formula & symmetry & system & theory & remark & result \\
\hline
V3Zn & Cmmm & - & HSE06 & - & lowest optical phonon at the zone centre (negative if imaginary) 92.37 cm⁻¹ \\
AgPd5Al4 & P4/mmm & - & PBEsol & - & lowest optical phonon at the zone centre (negative if imaginary) 61.55 cm⁻¹; resistivity from phonons at 300 K (in the basal plane) 7.554 μΩ cm; resistivity from phonons at 300 K (along c) 8.561 μΩ cm; electron-phonon coupling constant λ 0.344; electrons' mean free path at 300 K 15.37 nm \\
cubic MnFe$_{7}$ & Fm$\bar{3}$m & on the lattice of MnNi7 & PBEsol & doubtful & lowest optical phonon at the zone centre (negative if imaginary) 126.9 cm⁻¹ \\
cubic RuIr$_{7}$ & Fm$\bar{3}$m & - & PBEsol & - & lowest optical phonon at the zone centre (negative if imaginary) 110.4 cm⁻¹; electron-phonon coupling constant λ 0.399; electrons' mean free path at 300 K 8.386 nm \\
rhombohedral AgSiP & R3m & - & PBEsol & - & lowest optical phonon at the zone centre (negative if imaginary) 79.17 cm⁻¹ \\
tetragonal PdSi & P4/nmm & - & HSE06 & - & lowest optical phonon at the zone centre (negative if imaginary) 139.1 cm⁻¹ \\
tetragonal MgCd$_{2}$Zn$_{2}$Se$_{5}$ & I$\bar{4}$m2 & on the lattice of MgHg2Zn2Se5 & PBEsol & - & lowest optical phonon at the zone centre (negative if imaginary) 35.92 cm⁻¹ \\
rhombohedral Ta$_{2}$Mn$_{3}$Be & R$\bar{3}$m & - & MACE-MPA-0 (machine-learned potential) & - & lowest optical phonon at the zone centre (negative if imaginary) 96.69 cm⁻¹ \\
hexagonal Zr$_{3}$C$_{2}$As & P6$_{3}$/mmc & - & PBEsol & - & lowest optical phonon at the zone centre (negative if imaginary) 78.81 cm⁻¹; resistivity from phonons at 300 K (in the basal plane) 33.39 μΩ cm; resistivity from phonons at 300 K (along c) 63.49 μΩ cm; electron-phonon coupling constant λ 0.598; electrons' mean free path at 300 K 4.388 nm \\
trigonal CaSnSeO$_{6}$ & P312 & - & PBEsol & - & lowest optical phonon at the zone centre (negative if imaginary) 124.6 cm⁻¹; mean electronic relative permittivity 3.739; long-wavelength refractive index (mean over directions) 1.934 \\
hexagonal Ta$_{2}$CB & P$\bar{6}$m2 & - & MACE-MPA-0 (machine-learned potential) & - & lowest optical phonon at the zone centre (negative if imaginary) 114.1 cm⁻¹ \\
Cu2Sb-type MnAlGe & P4/nmm & at 20 GPa & r2SCAN & - & lowest optical phonon at the zone centre (negative if imaginary) 140.8 cm⁻¹ \\
orthorhombic CuAuIn & Imma & - & PBEsol & - & lowest optical phonon at the zone centre (negative if imaginary) -31.34 cm⁻¹ \\
monoclinic K$_{2}$TeSe$_{3}$ & Cc & - & r2SCAN & doubtful: it relaxed to a cell whose proportions differ from the given one's by over 8% & lowest optical phonon at the zone centre (negative if imaginary) 35.21 cm⁻¹; mean electronic relative permittivity 4.175; long-wavelength refractive index (mean over directions) 2.043 \\
cubic HgO$_{2}$ & Pa$\bar{3}$ & - & HSE06 & - & lowest optical phonon at the zone centre (negative if imaginary) 50.86 cm⁻¹ \\
cubic VCu$_{7}$ & Fm$\bar{3}$m & - & HISS & - & lowest optical phonon at the zone centre (negative if imaginary) 92.58 cm⁻¹ \\
hexagonal IrCu$_{3}$ & P$\bar{6}$m2 & - & PBEsol & - & lowest optical phonon at the zone centre (negative if imaginary) 69.61 cm⁻¹; resistivity from phonons at 300 K (in the basal plane) 7.847 μΩ cm; resistivity from phonons at 300 K (along c) 10.84 μΩ cm; electron-phonon coupling constant λ 0.383; electrons' mean free path at 300 K 9.838 nm \\
orthorhombic FrK$_{3}$Cl$_{4}$ & Cmmm & - & PET-MAD-S 1.6 (machine-learned potential) & - & lowest optical phonon at the zone centre (negative if imaginary) 44.48 cm⁻¹ \\
rhombohedral Lu$_{2}$C$_{3}$N$_{6}$ & R$\bar{3}$c & - & r2SCAN & - & lowest optical phonon at the zone centre (negative if imaginary) 51.91 cm⁻¹; mean electronic relative permittivity 3.631; long-wavelength refractive index (mean over directions) 1.906; birefringence (extraordinary less ordinary index) 0.555 \\
rhombohedral ZnGa$_{4}$P$_{4}$S & R3m & +1.5% biaxial strain in the (11-20) plane & r2SCAN & - & lowest optical phonon at the zone centre (negative if imaginary) 57.55 cm⁻¹; mean electronic relative permittivity 8.635; long-wavelength refractive index (mean over directions) 2.939 \\
CsBr2 & C2/m & - & LDA & - & lowest optical phonon at the zone centre (negative if imaginary) 17.51 cm⁻¹ \\
monoclinic SnPtS$_{2}$Se$_{2}$ & C2/m & -1.6% uniaxial strain along [001] & PET-MAD-S 1.6+D3(BJ) (machine-learned potential) & - & lowest optical phonon at the zone centre (negative if imaginary) 87.59 cm⁻¹ \\
tetragonal Cu$_{2}$ZnCl$_{4}$ & I$\bar{4}$2m & - & r2SCAN & - & lowest optical phonon at the zone centre (negative if imaginary) 54.84 cm⁻¹; mean electronic relative permittivity 3.644; long-wavelength refractive index (mean over directions) 1.909 \\
rhombohedral ScFClI & R3m & - & HSE06+D3(BJ) & - & lowest optical phonon at the zone centre (negative if imaginary) 99.18 cm⁻¹ \\